At the r2SCAN level, CuRhSnS4 (Imma) (at 600 K) shows a phonon frequency at which cumulative κ_lat reaches 50% of the total of 44 cm-1 and a phonon frequency at which cumulative κ_lat reaches 90% of the total of 118 cm-1.